α-Si3N4 | DFT-r2SCAN (remark: signs depend on the cell's orientation) | EO coefficient r51: 0.11 pm/V | EO coefficient r13: 0.08 pm/V | EO coefficient r33: 0.06 pm/V | EO coefficient r11: -0.02 pm/V
tetragonal WPdPt6 (P4/mmm) | DFT-r2SCAN | theoretical energy gap: 0.00 eV
cubic Ag3VTe4 (P-43m), +2% biaxial strain in the (110) plane, other dimensions held | DFT-HSE06 | lowest optical-branch frequency at the BZ center (negative for an imaginary mode): 35.55 1/cm
rhombohedral Ti5V8 (R-3m) | DFT-r2SCAN | distance between nearest vanadium atoms: 2.42 angstrom | d_NN(Ti–V): 2.66 angstrom | distance between nearest titanium atoms: 2.82 angstrom
orthorhombic Hf2RhIr (Cmcm) | DFT-r2SCAN | ε″ (interband, 3 eV): 12 | ε″ (interband, 5 eV): 15
monoclinic Bi2AsS2 (C2/m), arsenic vacancy (V_As), in the growth that favours it most | r2SCAN+rVV10 with HSE06 band edges | charge-state +2 formation energy (E_F at the VB maximum): 1.90 eV | charge-state +1 formation energy (E_F at the VB maximum): 0.96 eV | charge-state 0 formation energy (E_F at the VB maximum): 1.37 eV | charge-state -1 formation energy (E_F at the VB maximum): 1.84 eV
orthorhombic Ca2Ag7 (Cmcm), neutral silver vacancy (V_Ag), site 8g at 0.25 0.92 0.25, Ag-rich | DFT-r2SCAN | formation energy before geometry optimization: 0.86 eV | ΔM_tot: 0.0 μ_B
film of Fm-3m Au(100) on R-3m GaGeTe(0001) | r2SCAN+rVV10 | shortest interatomic distance across the interface: 2.86 angstrom | interface dipole potential: 0.955 eV